Calculated properties

[r²SCAN] rhombohedral BaNi2Sn (space group R-3m, no. 166): formation energy = -0.30 eV per atom
[r2SCAN+rVV10] monoclinic C11H10O3N2S (space group Cm, no. 8): formation energy = -0.21 eV per atom
[r2SCAN+U] orthorhombic CaPbMn2F8 (space group Cmmm, no. 65): formation energy = -3.12 eV per atom
[r2SCAN+rVV10] monoclinic Pb7TcS24 (space group Cm, no. 8): formation energy = -0.23 eV per atom
[r²SCAN] monoclinic zinc molybdenum oxide (space group P21/c, no. 14): formation energy = -1.98 eV per atom [expt.: ZnMoO4 (P-1): formation enthalpy = -1139.7 kJ/mol]
[RPA@r2SCAN] Mo2AlN (space group P-6m2): formation energy = -0.27 eV per atom
[r²SCAN] orthorhombic NbAuZnGa (space group Pmmm, no. 47): formation energy = -0.27 eV per atom
[r²SCAN] rhombohedral Au2GeBi (space group R-3m, no. 166): formation energy = 0.07 eV per atom